With DFT-PBEsol, we obtain for Li8TeO3 [Pm-3m, #221] an electron effective mass of 0.54 m_0.

Calculations on HfPt3S3Se5 [Pm] with r2SCAN+D3(BJ) yield an electron effective mass of 0.50 m_0.

With DFT-PBEsol, we obtain for magnesium germanium nitride [R-3m, #166] an electron effective mass of 0.39 m_0.

Measurements on BP (zincblende, F-43m) at ambient pressure find an electron mass of 0.67 m_e (300 K). With PBE+D3, we obtain for zincblende boron monophosphide [F-43m, #216] (at p = 5 GPa) an electron effective mass of 0.32 m_0.

Calculations on GaAl2Sb2As [I-4m2, #119] with DFT-PBEsol yield an electron effective mass of 0.05 m_0.

With GFN1-xTB (tight binding), we obtain for GeSi2 [I-4m2] (remark: doubtful) an electron effective mass of 0.32 m_0.

With DFT-r2SCAN, we obtain for lead zirconate titanate 50/50 [R3m, #160] an electron effective mass of 1.68 m_0.

Calculations on AlBN2 [R3m, #160] with PBE+D3 yield an electron effective mass of 0.42 m_0.

With DFT-PBEsol, we obtain for GaInBP3 [P3m1, #156] (remark: doubtful: the gap is so narrow that the bands may be inverted) an electron effective mass of 0.14 m_0.

Calculations on SrMgHfTiO6 [Pmm2] with DFT-PBEsol yield an electron effective mass of 0.77 m_0.

Calculations on Al5P4As [R3m, #160] with revPBE+D3 yield an electron effective mass of 0.33 m_0.

Calculations on pyrite iron disulphide [Pa-3, #205] (at p = 5 GPa) with GLLB-SC yield an electron effective mass of 0.42 m_0.

Calculations on InScN2 [P-4m2, #115] (fixed InGaN2 cell) with DFT-PBE yield an electron effective mass of 0.30 m_0.

In experiments on unstrained CdF2 (Fm-3m), the electron mass is 0.4 m_e. Calculations on fluorite CdF2 [Fm-3m] (+1.6% biaxial strain in the (001) plane) with DFT-PBEsol yield an electron effective mass of 0.37 m_0.

Calculations on Pb4HfZrSn2O12 [Amm2, #38] with TPSS yield an electron effective mass of 0.34 m_0.

Calculations on ullmannite-type IrSbS with r2SCAN+rVV10 yield an electron effective mass of 1.60 m_0.